According to r2SCAN+SOC, electrons in LiAlSiO4·H2O (Pna21) has a Seebeck coefficient (1e+18 cm⁻³ doping, 900 K) of -552 uV/K, a Seebeck coefficient (1e+19 cm⁻³ doping, 900 K) of -355 uV/K and a Seebeck coefficient (1e+20 cm⁻³ doping, 900 K) of -170 uV/K. According to r2SCAN+SOC, electron transport in Li<sub>4</sub>SeO<sub>5</sub> (C2/c) has a Seebeck coefficient (1e+18 cm⁻³ doping, 900 K) of -606 uV/K, a Seebeck coefficient (1e+19 cm⁻³ doping, 900 K) of -408 uV/K, a Seebeck coefficient (1e+20 cm⁻³ doping, 900 K) of -218 uV/K and a Seebeck coefficient (1e+21 cm⁻³ doping, 900 K) of -71 uV/K. At the r2SCAN+SOC level, holes in Ca2PtSnO6 (P21/c) shows a Seebeck coefficient (1e+18 cm⁻³ doping, 900 K) of 736 uV/K, a Seebeck coefficient (1e+19 cm⁻³ doping, 900 K) of 542 uV/K, a Seebeck coefficient (1e+20 cm⁻³ doping, 900 K) of 345 uV/K and a Seebeck coefficient (1e+21 cm⁻³ doping, 900 K) of 157 uV/K. According to HSE06+SOC, holes in rocksalt SrO has a Seebeck coefficient (1e+18 cm⁻³ doping, 900 K) of 906 uV/K, a Seebeck coefficient (1e+19 cm⁻³ doping, 900 K) of 708 uV/K, a Seebeck coefficient (1e+20 cm⁻³ doping, 900 K) of 510 uV/K and a Seebeck coefficient (1e+21 cm⁻³ doping, 900 K) of 316 uV/K. At the HSE06+SOC level, electrons in CuAlTeS (I212121) shows a Seebeck coefficient (1e+18 cm⁻³ doping, 900 K) of -468 uV/K, a Seebeck coefficient (1e+19 cm⁻³ doping, 900 K) of -275 uV/K and a Seebeck coefficient (1e+20 cm⁻³ doping, 900 K) of -115 uV/K. At the r2SCAN+SOC level, holes in SrCaZnAsP (Cmc2<sub>1</sub>) (remark: The undoped crystal's own electrons and holes change the coefficient by 10 μV/K or more up to 10¹⁸ per cm³ at 900 K, and the second set's often at heavier doping and lower temperature too. Those values hang on the gap, and on giving electrons and holes the same relaxation time. r2SCAN usually makes a gap too narrow. HSE06 gives these bands a gap of 1.39 eV) shows a Seebeck coefficient (1e+18 cm⁻³ doping, 900 K) of 614 uV/K, a Seebeck coefficient (1e+19 cm⁻³ doping, 900 K) of 427 uV/K, a Seebeck coefficient (1e+20 cm⁻³ doping, 900 K) of 241 uV/K and a Seebeck coefficient (1e+21 cm⁻³ doping, 900 K) of 101 uV/K. At the DFT-HSE06 level, holes in SmOBr (P4/nmm) shows a Seebeck coefficient (1e+18 cm⁻³ doping, 900 K) of 805 uV/K, a Seebeck coefficient (1e+19 cm⁻³ doping, 900 K) of 606 uV/K, a Seebeck coefficient (1e+20 cm⁻³ doping, 900 K) of 408 uV/K and a Seebeck coefficient (1e+21 cm⁻³ doping, 900 K) of 215 uV/K. According to HSE06+SOC, electron transport in BaSrTi<sub>2</sub>N<sub>4</sub> (P4mm) has a Seebeck coefficient (1e+18 cm⁻³ doping, 900 K) of -561 uV/K, a Seebeck coefficient (1e+19 cm⁻³ doping, 900 K) of -363 uV/K and a Seebeck coefficient (1e+20 cm⁻³ doping, 900 K) of -167 uV/K. According to r2SCAN+SOC, holes in Ca4LuO(BO3)3 (Cm) (remark: The holes are so heavy that they may hop rather than move in bands, which the calculation assumes) has a Seebeck coefficient (1e+18 cm⁻³ doping, 900 K) of 850 uV/K, a Seebeck coefficient (1e+19 cm⁻³ doping, 900 K) of 652 uV/K, a Seebeck coefficient (1e+20 cm⁻³ doping, 900 K) of 454 uV/K and a Seebeck coefficient (1e+21 cm⁻³ doping, 900 K) of 256 uV/K. At the HSE06+SOC level, holes in SrSnSiO5 (C2/c) shows a Seebeck coefficient (1e+18 cm⁻³ doping, 900 K) of 774 uV/K, a Seebeck coefficient (1e+19 cm⁻³ doping, 900 K) of 575 uV/K, a Seebeck coefficient (1e+20 cm⁻³ doping, 900 K) of 377 uV/K and a Seebeck coefficient (1e+21 cm⁻³ doping, 900 K) of 178 uV/K. At the HSE06+SOC level, electrons in Rb2Zn3S4 (Ibam) shows a Seebeck coefficient (1e+18 cm⁻³ doping, 900 K) of -468 uV/K, a Seebeck coefficient (1e+19 cm⁻³ doping, 900 K) of -274 uV/K and a Seebeck coefficient (1e+20 cm⁻³ doping, 900 K) of -112 uV/K. According to HSE06+SOC, electron transport in Na<sub>2</sub>TiF<sub>6</sub> (P321) (remark: The electrons are so heavy that they may hop rather than move in bands, which the calculation assumes) has a Seebeck coefficient (1e+18 cm⁻³ doping, 900 K) of -889 uV/K, a Seebeck coefficient (1e+19 cm⁻³ doping, 900 K) of -690 uV/K, a Seebeck coefficient (1e+20 cm⁻³ doping, 900 K) of -492 uV/K and a Seebeck coefficient (1e+21 cm⁻³ doping, 900 K) of -293 uV/K. According to HSE06+SOC, holes in AgInHfS4 (Imma) has a Seebeck coefficient (1e+18 cm⁻³ doping, 900 K) of 766 uV/K, a Seebeck coefficient (1e+19 cm⁻³ doping, 900 K) of 568 uV/K, a Seebeck coefficient (1e+20 cm⁻³ doping, 900 K) of 372 uV/K and a Seebeck coefficient (1e+21 cm⁻³ doping, 900 K) of 183 uV/K. According to r2SCAN+SOC, holes in CuAu-ordered CuInTe<sub>2</sub> (remark: The undoped crystal's own electrons and holes change the coefficient by 10 μV/K or more up to 10¹⁸ per cm³ at 300 K, up to 10¹⁹ at 600 K and up to 10²⁰ at 900 K, and the second set's often at heavier doping and lower temperature too. Those values, of which some even have their sign reversed, hang on the gap, and on giving electrons and holes the same relaxation time. r2SCAN usually makes a gap too narrow. HSE06 gives these bands a gap of 0.63 eV) has a Seebeck coefficient (1e+18 cm⁻³ doping, 900 K) of -107 uV/K, a Seebeck coefficient (1e+19 cm⁻³ doping, 900 K) of -5 uV/K, a Seebeck coefficient (1e+20 cm⁻³ doping, 900 K) of 208 uV/K and a Seebeck coefficient (1e+21 cm⁻³ doping, 900 K) of 101 uV/K. At the r2SCAN+SOC level, electron transport in Ba<sub>3</sub>SrSn<sub>2</sub> (Ibam) (remark: The undoped crystal's own electrons and holes change the coefficient by 10 μV/K or more up to 10¹⁸ per cm³ at 300 K, up to 10¹⁹ at 600 K and up to 10²⁰ at 900 K, and the second set's often at heavier doping and lower temperature too. Those values, of which some even have their sign reversed, hang on the gap, and on giving electrons and holes the same relaxation time. r2SCAN usually makes a gap too narrow) shows a Seebeck coefficient (1e+20 cm⁻³ doping, 900 K) of -218 uV/K and a Seebeck coefficient (1e+21 cm⁻³ doping, 900 K) of -124 uV/K. According to r2SCAN+SOC, holes in tellurobismuthite (Bi<sub>2</sub>Te<sub>3</sub>) (remark: The undoped crystal's own electrons and holes change the coefficient by 10 μV/K or more up to 10¹⁹ per cm³ at 300 K, up to 10²⁰ at 600 K and up to 10²⁰ at 900 K, and the second set's often at heavier doping and lower temperature too. Those values hang on the gap, and on giving electrons and holes the same relaxation time. r2SCAN usually makes a gap too narrow. HSE06 gives these bands a gap of 0.09 eV) has a Seebeck coefficient (1e+19 cm⁻³ doping, 900 K) of 30 uV/K, a Seebeck coefficient (1e+20 cm⁻³ doping, 900 K) of 147 uV/K and a Seebeck coefficient (1e+21 cm⁻³ doping, 900 K) of 129 uV/K. At the HSE06+SOC level, holes in the valence band of Na3RhCl6 (sodium hexachlororhodate(III)) (P-31c, No. 163) (remark: The holes are so heavy that they may hop rather than move in bands, which the calculation assumes) shows a Seebeck coefficient (1e+18 cm⁻³ doping, 900 K) of 833 uV/K, a Seebeck coefficient (1e+19 cm⁻³ doping, 900 K) of 634 uV/K, a Seebeck coefficient (1e+20 cm⁻³ doping, 900 K) of 436 uV/K and a Seebeck coefficient (1e+21 cm⁻³ doping, 900 K) of 237 uV/K. According to HSE06+SOC, holes in La<sub>2</sub>YInO<sub>6</sub> (P2<sub>1</sub>/c) has a Seebeck coefficient (1e+18 cm⁻³ doping, 900 K) of 821 uV/K, a Seebeck coefficient (1e+19 cm⁻³ doping, 900 K) of 622 uV/K, a Seebeck coefficient (1e+20 cm⁻³ doping, 900 K) of 425 uV/K and a Seebeck coefficient (1e+21 cm⁻³ doping, 900 K) of 232 uV/K. According to HSE06+SOC, holes in In2O3 (Pnma) has a Seebeck coefficient (1e+18 cm⁻³ doping, 900 K) of 856 uV/K, a Seebeck coefficient (1e+19 cm⁻³ doping, 900 K) of 659 uV/K, a Seebeck coefficient (1e+20 cm⁻³ doping, 900 K) of 461 uV/K and a Seebeck coefficient (1e+21 cm⁻³ doping, 900 K) of 268 uV/K. According to r2SCAN+SOC, electron transport in TeSO<sub>4</sub> (Ima2) has a Seebeck coefficient (1e+18 cm⁻³ doping, 900 K) of -735 uV/K, a Seebeck coefficient (1e+19 cm⁻³ doping, 900 K) of -537 uV/K, a Seebeck coefficient (1e+20 cm⁻³ doping, 900 K) of -339 uV/K and a Seebeck coefficient (1e+21 cm⁻³ doping, 900 K) of -147 uV/K. According to HSE06+SOC, electron transport in rocksalt BaTe (Fm-3m) has a Seebeck coefficient (1e+18 cm⁻³ doping, 900 K) of -628 uV/K, a Seebeck coefficient (1e+19 cm⁻³ doping, 900 K) of -430 uV/K, a Seebeck coefficient (1e+20 cm⁻³ doping, 900 K) of -238 uV/K and a Seebeck coefficient (1e+21 cm⁻³ doping, 900 K) of -83 uV/K. At the r2SCAN+SOC level, electrons in KB3H8 (P21/m) shows a Seebeck coefficient (1e+18 cm⁻³ doping, 900 K) of -805 uV/K, a Seebeck coefficient (1e+19 cm⁻³ doping, 900 K) of -607 uV/K, a Seebeck coefficient (1e+20 cm⁻³ doping, 900 K) of -408 uV/K and a Seebeck coefficient (1e+21 cm⁻³ doping, 900 K) of -212 uV/K. According to HSE06+SOC, electron transport in Ca<sub>2</sub>TeO<sub>5</sub> (C2/c) has a Seebeck coefficient (1e+18 cm⁻³ doping, 900 K) of -560 uV/K, a Seebeck coefficient (1e+19 cm⁻³ doping, 900 K) of -363 uV/K, a Seebeck coefficient (1e+20 cm⁻³ doping, 900 K) of -178 uV/K and a Seebeck coefficient (1e+21 cm⁻³ doping, 900 K) of -54 uV/K. According to r2SCAN+SOC, electron transport in KPO<sub>2</sub>F<sub>2</sub> (Pnma) has a Seebeck coefficient (1e+18 cm⁻³ doping, 900 K) of -564 uV/K, a Seebeck coefficient (1e+19 cm⁻³ doping, 900 K) of -367 uV/K and a Seebeck coefficient (1e+20 cm⁻³ doping, 900 K) of -180 uV/K.